Crystal	Space group	Case	Method	⟨Γ/ω⟩ (phonon BTE, r2SCAN, 300 K) [%]	Wigner coherence term as a fraction of the total lattice thermal conductivity at 300 K (r2SCAN, Boltzmann transport) [%]
Sr₂AgCu₂V₃O₁₂	I4₁/a, no. 88	temperature: 300	Boltzmann equation in r2SCAN	4.47	60.60